* ZrNb2ReS8 (P3m1): rVV10 unit-cell volume 244.3 Å³, number of atoms in the cell 12
* WMoS3Te (P3m1): PBE+D3(BJ) unit-cell volume (6 atoms) 112.6 Å³, volume per atom 18.77 Å³
* MgHg2SSe2 (P3m1): r²SCAN unit-cell volume (6 atoms) 131.5 Å³, volume per atom 21.91 Å³
* Fe3CoPdNi (Amm2): GGA-PBEsol unit-cell volume 139.5 Å³, number of atoms in the cell 12